First-principles data

Q: What does hybrid DFT (HSE06) give for cubic Cu3S4Ti in P-43m?
A: The calculated band gap is 0.00 eV.

Q: What does r2SCAN+rVV10 give for AuSnAs in C2?
A: The bulk over shear modulus is 2.13, the longitudinal sound speed is 3.38 km/s, the transverse sound speed is 1.82 km/s, the mean sound speed is 2.03 km/s, the Debye temperature is 208 K and the minimum lattice thermal conductivity is 0.46 W/(m K).